DFT results

We ran r2SCAN meta-GGA on hexagonal Pd9Cu3B5 (P-62m) and found that its volume of the unit cell (17 atoms) is 203.8 Å³.
We ran r2SCAN+D3(BJ) on orthorhombic InOCl (Pmmn) and found that its cell volume (6 atoms) is 116.6 Å³.